Calculated properties

Q: What does r²SCAN give for Ba2BiTaO6 (R-3)?
A: The cell volume (hexagonal axes) is 473.4 Å³ and the number of atoms in the cell is 30.

Q: What does r2SCAN+rVV10 give for intermetallic Sr$_2$Mg$_{12}$Pd$_7$ (P-6, no. 174)?
A: The cell volume (21 atoms) is 425.0 Å³ and the volume per atom is 20.24 Å³.

Q: What does r2SCAN+rVV10 give for thallium nickel sulfide (TlNi$_2$S$_3$) (R-3m, no. 166)?
A: The cell volume (hexagonal axes) is 679.0 Å³ and the number of atoms in the cell is 36.

Task: estimate the r²SCAN result for intermetallic PdAu$_4$In$_2$ (I4/mmm, no. 139).
Answer: cell volume (Z = 2) 254.5 Å³ and volume per atom 18.18 Å³

Q: What does r²SCAN give for tantalum niobium phosphide (TaNbP$_2$) (Pc, no. 7)?
A: The cell volume is 126.8 Å³, the number of formula units Z is 2 and the volume per atom is 15.85 Å³.

Q: What does PBE give for intermetallic Zr$_2$Co$_2$Sn (P4/mbm, no. 127)?
A: The cell volume (10 atoms) is 170.5 Å³.

Q: What does MACE-MPA-0 (machine-learned potential) give for copper aluminum gallium oxide (Cu$_2$AlGa$_3$O$_8$) (R-3m, no. 166)?
A: The cell volume (hexagonal axes) is 439.5 Å³ and the number of formula units Z is 3.

Task: estimate the PBEsol result for intermetallic LaAl (I4/mmm, no. 139).
Answer: cell volume 414.2 Å³ and number of formula units Z 8

Q: What does r²SCAN give for intermetallic ScPtAu (I4mm, no. 107)?
A: The cell volume (6 atoms) is 106.1 Å³ and the volume per atom is 17.68 Å³.

Q: What does r²SCAN give for Sc5Ru (C2/m)?
A: The cell volume (Z = 2) is 266.6 Å³ and the volume per atom is 22.22 Å³.

Q: What does PBEsol give for BaSbAsBi (Cm, no. 8)?
A: The cell volume is 519.2 Å³ and the number of formula units Z is 4.

Q: What does r²SCAN give for intermetallic FePt$_4$ (I4/m, no. 87)?
A: The cell volume is 148.4 Å³ and the number of atoms in the cell is 10.